Simulation summary

Q: What does DFT (r2SCAN) give for Sr3PtZn3 [C2/m]?
A: The ρ is 5.69 g cm⁻³, the decomposition energy (negative if stable) is 21 meV per atom, the atomisation energy per atom is 2.66 eV per atom and the N(EF) is 0.62 per eV per atom.

Task: estimate the DFT (r2SCAN) result for CuLuB5O10 [#72] (remark: without LO-TO splitting).
Answer: ω_max(Γ) 1466 1/cm

Task: estimate the SevenNet-0 (machine-learned potential) result for a neutral vacancy on the aluminum sublattice (VAl) (next to 6 Al and 6 Cu) in Al2Cu3Pt2 [#160] (28-atom cell, chemical potentials of the pure elements).
Answer: defect formation energy 0.79 eV

Task: estimate the r²SCAN+U result for FeCaF5 [#15].
Answer: B/G 2.37, longitudinal sound velocity 6.29 km/s, transverse sound velocity 3.27 km/s, Debye-averaged speed of sound 3.66 km/s, Debye characteristic temperature 447 K and amorphous limit of the lattice thermal conductivity 1.2 W m⁻¹ K⁻¹

Q: What does DFT (r2SCAN) give for YbRhIn [Pnma]?
A: The ρλ product along the least favorable axis is 19.6 ×10⁻¹⁶ Ω m².

Task: estimate the r²SCAN+rVV10 result for the (10-1) face of C8H8Br2CoN2S2 [#15] (Br termination above 2 H).
Answer: directionally averaged tensile surface stress 0.1 N/m

Q: What does r²SCAN+U give for CrAmO4 [I41/amd]?
A: The E_f is -2.53 eV per atom.

Q: What does r²SCAN+rVV10 give for amorphous Zr32Ge5Te63 oxide (remark: a learned potential made the glass; this method failed its lab check; its conductivities tend to be low)?
A: The Allen–Feldman thermal conductivity κAF at 300 K is 0.576 W m⁻¹ K⁻¹ and the thermal diffusivity α at 300 K is 0.278 mm²/s.

Task: estimate the DFT (r2SCAN) result for InPd3Ba [#74].
Answer: In quadrupolar coupling constant CQ (absolute value) 432 MHz and highest NQR transition frequency for In 71.9 MHz

Task: estimate the DFT (r2SCAN) result for Y5SiSe4 [#87].
Answer: bulk elastic modulus 79 GPa

Q: What does DFT (r2SCAN) give for Mg2B2N [#166]?
A: The ρ is 2.78 g cm⁻³, the decomposition energy (negative if stable) is 285 meV per atom, the atomisation energy per atom is 4.44 eV per atom and the N(EF) is 0.31 per eV per atom.

Q: What does r²SCAN+U give for V6O7F5 [#1]?
A: The bulk elastic modulus is 178 GPa.

Q: What does DFT (r2SCAN) give for Fe [#166]?
A: The magnetization M is 2.79 μB/atom.
In experiments on Fe (bcc, Im-3m), the saturation moment per atom is 2.2 μB.

Task: estimate the MS-B86bl result for ordered InP0.375Sb0.625 [#8] (Cm ordering, 46% unlike pairs) (remark: doubtful: it includes the strain energy of another functional's geometry).
Answer: energy relative to the Cm ordering with 54% unlike pairs 13.03 meV per atom

Q: What does DFT (r2SCAN) give for Ga4InCu3Y2 [#115]?
A: The free-carrier plasma frequency is 5.17 eV, the rms Fermi velocity ⟨v_F²⟩^(1/2) is 7.52 ×10⁵ m/s, the interconnect figure of merit ρλ is 14.5 ×10⁻¹⁶ Ω m², the minimum plasma energy ħω_p is 4.27 eV, the maximum plasma frequency is 5.57 eV and the ρλ product along the best axis is 12.6 ×10⁻¹⁶ Ω m².

Q: What does DFT (r2SCAN) give for Co4VTi3 [#123]?
A: The slope of ln(magnetic moment) vs. ln(volume) is 1.60 and the B is 172 GPa.

Task: estimate the HSE06 + SOC result for conduction electrons in Cu3PS4 [#31].
Answer: maximum S²σ/τ at 300 K 20 ×10¹⁰ W/(m K² s), maximum S²σ/τ at 600 K 41 ×10¹⁰ W/(m K² s) and maximum S²σ/τ at 900 K 56 ×10¹⁰ W/(m K² s)

Task: estimate the r²SCAN+rVV10 result for SnInCsBr4 [#107].
Answer: calculated electronic band gap 1.36 eV

Task: estimate the DFT (r2SCAN) result for Sr3Al3Ge2SbO14 [P321].
Answer: wavenumber of the most intense Raman band 550 1/cm, percentage contribution of the strongest mode to the total integrated Raman intensity 18, scattering efficiency of the strongest Raman line 38 ×10⁻⁹ per cm per sr, spectrally integrated Raman efficiency (all bands) 210 ×10⁻⁹ per cm per sr and average electronic dielectric constant 3.06

Q: What does DFT (r2SCAN) give for an amorphous SiO2–HfO2 dielectric stack incorporating an interlayer of dysprosium oxide (remark: a learned potential made the glass)?
A: The added thickness is 2.50 angstrom and the excess energy per cation over the crystalline oxide is -0.064 eV.

Q: What does hybrid DFT (HSE06) give for VSrO3 [#63]?
A: The largest absolute integrated magnetization in any V atomic sphere is 0.73 Bohr magnetons.

Task: estimate the DFT (r2SCAN) result for La2MgAu4Zn3 [P-4m2].
Answer: imaginary dielectric function ε2 (interband only) at 0.5 eV 113, imaginary dielectric function ε2 (interband only) at 0.75 eV 53, imaginary dielectric function ε2 (interband only) at 1 eV 28, imaginary dielectric function ε2 (interband only) at 1.25 eV 21, imaginary dielectric function ε2 (interband only) at 1.5 eV 16 and imaginary dielectric function ε2 (interband only) at 2 eV 12

Q: What does hybrid DFT (HSE06) give for Cs2NaFeC6N6 [#14]?
A: The calculated lowest direct bandgap is 3.11 eV.

Task: estimate the DFT (r2SCAN) result for Na2YbMoO8P [#73].
Answer: magnetization 0.064 T

Q: What does r²SCAN + SOC give for hole carriers in WSnO4 [#14]?
A: The S (600 K, doping 1e+18 cm⁻³) is 720 μV/K, the S (600 K, doping 1e+19 cm⁻³) is 522 μV/K, the S (600 K, doping 1e+20 cm⁻³) is 323 μV/K and the S (600 K, doping 1e+21 cm⁻³) is 130 μV/K.

Q: What does DFT (r2SCAN) give for the (100) surface of Y4ZrN5 [I4/m] (ending in Y over N and, on the other side, ending in YN over ZrN)?
A: The average surface formation energy is 1.64 J/m² and the average tensile surface stress (τ11 + τ22)/2 is 1.5 N/m.

Task: estimate the DFT (r2SCAN) result for RbRuS2O8 [#12].
Answer: energy above the hull (EAH) 0.0 meV per atom, atomisation energy per atom 4.47 eV per atom and ρ 3.64 g cm⁻³

Task: estimate the r²SCAN+rVV10 result for MoZrSe3Te [#156] (under an applied pressure of 4 GPa).
Answer: lowest optical phonon frequency at Γ (imaginary shown as negative) 28.92 1/cm

Task: estimate the G0W0 with spin-orbit coupling result for PtBa2O3 [#71].
Answer: calculated electronic band gap 1.92 eV

Task: estimate the DFT (r2SCAN) result for PtPdV [#63].
Answer: ρλ product along the least favorable axis 24.6 ×10⁻¹⁶ Ω m²

Q: What does DFT (r2SCAN) give for the (100) surface of Y2Co3Al9 [Cmcm] (ending in CoAl2 over Y)?
A: The work function Φ is 4.03 eV.

Q: What does r²SCAN+U give for CoMgBi2O6 [#14]?
A: The slope of ln(magnetic moment) vs. ln(volume) is 6.55 and the B is 141 GPa.